DFT results

When MnFePdNi (Ama2, no. 40) is calculated with PET-OMat-S (machine-learned potential), the cell volume V (Z = 4) is 209.8 Å³ and the volume per atom is 13.11 Å³.

When LaYRu2CSi2 (Cm, no. 8) is calculated with GGA-PBEsol, the cell volume is 242.7 Å³ and the number of atoms in the cell is 14.

When W7Ni (Im-3m) is calculated with HSE, the cell volume (16 atoms) is 244.5 Å³.

We ran PET-OMat-S (machine-learned potential) on RuCoNiSi6 (I4mm) and found that its conventional cell volume (18 atoms) is 248.2 Å³ and its volume per atom is 13.79 Å³.

When CeYCo4Si4 (C2/m, no. 12) is calculated with DFT-LDA, the cell volume is 283.1 Å³ and the number of atoms in the cell is 20.

We ran r²SCAN on lead(II) sulfite (Pnma, no. 62) and found that its volume of the conventional unit cell (20 atoms) is 296.8 Å³ and its volume per atom is 14.84 Å³.

We ran r²SCAN on Co12Pt17 (I-43m, no. 217) and found that its volume of the unit cell is 796.3 Å³, its number of formula units Z is 2 and its volume per atom is 13.73 Å³.

We ran r²SCAN on LaZnSi (P-6m2, no. 187) and found that its unit-cell volume (3 atoms) is 67.92 Å³.

We ran GGA-PBEsol on NiHgC6N6 (Fm-3m) and found that its volume of the conventional unit cell (Z = 4) is 1241 Å³ and its volume per atom is 22.16 Å³.

We ran r²SCAN on SrSe (P63/mmc) and found that its unit-cell volume (4 atoms) is 125.2 Å³.

We ran HSEsol on Sc6Al2CO (Fm-3m, no. 225) and found that its cell volume V (Z = 4) is 679.9 Å³.

We ran r2SCANh on TiGeO4 (Cmmm) and found that its unit cell volume (Z = 2) is 117.4 Å³ and its volume per atom is 9.780 Å³.